Simulation summary

| Crystal | Space group | System | Functional | Remark | Result |
|---|---|---|---|---|---|
| O3 S1(100) surface | #14 | outermost layer a half-occupied layer of O, subsurface a half-occupied layer of S, a half-occupied layer of O, a half-occupied layer of S, a half-occupied layer of O and 2 O | r2SCAN+rVV10 | - | shift of the outer O atoms toward the vacuum, relative to the slab midplane -0.01 Å |
| As3 Bi1 In4 | #38 | - | SOGGA | - | mean atomic volume 30.2 Å³/atom |
| Bi4 O3 S1 Te2 | #21 | - | r2SCAN | - | mean atomic volume 22.2 Å³/atom |
| Ag8 Ge1(100) surface | #139 | d$_{slab}$ = 17.2 Å | r2SCAN | - | calculated band gap E$_{g}$ 0.00 eV |
| Ag1 Ca1 F6 Tl1 | #102 | - | r2SCAN | - | DOS effective mass m$_{d}$* of the conduction band 0.66 m_e; effective density of states in the conduction band at 300 K 1.3e+19 per cm³; energy separation between the two lowest conduction bands 0.74 eV; hole effective mass m$_{p}$* 4.9 m_e; DOS effective mass m*$_{DOS}$ (holes) 20 m_e; valence band effective density of states N$_{v}$ at 300 K 2.3e+21 per cm³ |
| bixbyite In$_{2}$O$_{3}$ | - | copper interstitial (Cu$_{\mathrm{i}}$) | r2SCAN with HSE06 band edges | - | ZPL position for hole capture by a center of charge +1 1.53 eV |
| Pb3 Sn1 Te4(210) surface | #221 | outermost layer a half-occupied layer of Pb$_{2}$Te$_{2}$, subsurface PbSnTe$_{2}$, from the bulk band edges | HSE06 | - | surface ionisation energy 4.15 eV |
| Pd4 Sc3 Sn1 | #123 | - | r2SCAN | - | ε$_{2}$ at 3 eV excluding the intraband (Drude) term 7.8; ε$_{2}$ at 5 eV excluding the intraband (Drude) term 12 |
| C9H15F3O3 | P63 | - | r2SCAN+rVV10 | - | average Bader charge of C 0.51 e; average Bader charge of H 0.05 e; average Bader charge of O -1.12 e; average Bader charge of F -0.68 e |
| LaY3Fe4C4 | I4mm | - | MACE-MPA-0 (machine-learned potential) | - | min. optical phonon freq. at Γ (imag. as negative) 69.50 cm⁻¹ |
| RuTe2 | Pa-3 | interstitial H | HSE06 | - | (+/0) thermodynamic transition level above the valence band edge 0.74 eV; (+/0) thermodynamic transition level below the conduction band edge 0.00 eV |
| Cd1 Ga4 Sb4 Se1 | #160 | gallium vacancy defect (Vac$_{\mathrm{Ga}}$), Wyckoff site 3a, x = 0, y = 0, z = 0.4 | HSE06 | - | (2−/3−) thermodynamic transition level above the valence band edge 0.75 eV; (2−/3−) thermodynamic transition level below the conduction band edge 0.04 eV |
| TiTaNbIr | F-43m | - | r2SCAN | - | mean atomic volume 16.1 Å³/atom |
| Ag3Au2Zn3 | Pmmm | - | r2SCAN | - | lightness (L*) 89; a* (CIELAB colour) 3; CIELAB yellow-blue coordinate b* -1; C*$_{ab}$ 3 |
| Cl6 H1 Pu1 | #15 | - | r2SCAN+rVV10 | - | m(Pu) 3.20 μB |
| Pd3Pb2S2 | R-3m | spin-orbit: if heavy | Eliashberg theory (on r2SCAN's linear response, with PBEsol's spin-orbit correction) | - | T$_{c}$ from the isotropic Eliashberg equations using r2SCAN with any SOC correction applied 0.0 K; superconducting transition temperature from anisotropic Eliashberg theory in r2SCAN, including any correction for spin-orbit coupling 0.0 K; r2SCAN e-ph coupling parameter λ (incl. SOC correction, if any) 0.29; logarithmic moment ω$_{log}$ of the Eliashberg spectral function at the r2SCAN level, after any spin-orbit correction 8.1 meV; γ (r2SCAN, with SOC correction if any) 5.60 mJ/(mol K²); λ × mean-squared phonon energy 52 meV² |
| cubic MgRh$_{2}$O$_{4}$(100)/cubic MgSe(100) heterojunction | - | - | r2SCAN+rVV10 with HSE06 band edges | - | valence band offset (MgRh$_{2}$O$_{4}$ relative to MgSe) -0.202 eV; conduction band offset (MgRh$_{2}$O$_{4}$ relative to MgSe) 0.378 eV |
| Lu2(CN2)3 | R-3c | holes | HSE06+SOC | - | thermoelectric power at 300 K and a carrier density of 1e+18 cm⁻³ 739 μV K⁻¹; thermoelectric power at 300 K and a carrier density of 1e+19 cm⁻³ 540 μV K⁻¹; thermoelectric power at 300 K and a carrier density of 1e+20 cm⁻³ 344 μV K⁻¹; thermoelectric power at 300 K and a carrier density of 1e+21 cm⁻³ 158 μV K⁻¹ |
| Sc2MgGa9 | P4/mmm | - | r2SCAN | - | unscreened free-electron (Drude) plasma energy 6.61 eV; lowest principal unscreened plasma frequency 6.51 eV; position of the lowest plasmon resonance 14.34 eV; LSPR quality factor −ε′/ε″ (λ = 633 nm) 0.65; solar energy absorption of an opaque layer 24 %; visible transmittance T$_{vis}$ at a film thickness of 10 nm 11 % |
| Cu$_{2}$As/4H-SiC(0001) contact | - | - | r2SCAN with HSE06 band edges | this method failed its lab check | Schottky barrier to the conduction band 1.30 eV; Schottky barrier to the valence band 1.84 eV |
| B2 F8 V1 | #12 | - | rMS-RPBEl | doubtful: it includes the strain energy of another functional's geometry | formation energy -2.56 eV atom⁻¹ |
| Ge6 Ru7 U4 | #229 | - | r2SCAN | - | theoretical density 12.00 g/cc; E$_{hull}$ (compound itself excluded from the hull) -45 meV atom⁻¹; cohesive energy per atom 5.83 eV atom⁻¹; density of states at the Fermi energy 1.12 per eV per atom |
| Ge2 O7 Sc2(101) surface | #92 | - | r2SCAN | - | surface ionisation energy 7.14 eV |
| Cu2 Ga1 In1 Te4 | #82 | - | r2SCAN+rVV10 and r2SCAN | signs depend on the cell's orientation | piezoelectric polarisation per unit strain, e$_{14}$ -0.03 C/m²; piezoelectric polarisation per unit strain, e$_{15}$ -0.01 C/m²; piezoelectric polarisation per unit strain, e$_{31}$ 0.00 C/m²; piezoelectric polarisation per unit strain, e$_{36}$ -0.01 C/m² |